Simulation summary

1. Ge2SnN4 in No. 6: PET-OMAD-S (machine-learned potential) cell volume V (14 atoms) 189.5 Å³, volume per atom 13.54 Å³
2. TiZnCs2Se4 in No. 70: r2SCAN+rVV10 unit cell volume (Z = 8) 2133 Å³
3. Cu5Mn3 in No. 10: r²SCAN unit cell volume (8 atoms) 101.4 Å³
4. Y8TeSeS6 in Immm: PET-MAD-S 1.6 (machine-learned potential) cell volume (32 atoms) 719.6 Å³
5. Ni2ThLa in No. 11: r²SCAN unit cell volume (Z = 2) 177.6 Å³, volume per atom 22.20 Å³
6. FePt in Pmma: HSE06 unit-cell volume 57.43 Å³, number of atoms in the cell 4
7. ordered Ge0.375Si0.625 in No. 156: PET-MAD-S 1.6 (machine-learned potential) unit cell volume 168.7 Å³, number of atoms in the cell 8
8. Al7InN5As3 in No. 6: PBEsol volume of the conventional unit cell 238.0 Å³, number of atoms in the cell 16
9. cuprite cuprous oxide: SevenNet-l3i5 (machine-learned potential) cell volume V 78.39 Å³, number of atoms in the cell 6
10. palladium disulfide (PdS2) in No. 58: PET-OMat-S (machine-learned potential) unit cell volume 107.8 Å³, number of atoms in the cell 6, volume per atom 17.97 Å³
11. margarite-2M1 (CaAl4Si2O12H2): r²SCAN volume of the conventional unit cell (Z = 4) 859.3 Å³
12. KRbSe2 in No. 189: r2SCAN+rVV10 unit cell volume 432.7 Å³, number of formula units Z 3